Calculated properties

Task: estimate the PET-MAD-S 1.6+D3(BJ) (machine-learned potential) result for a 2D form of InSeF [C2/m] (layer count 2).
Answer: cleaving energy 0.28 J/m²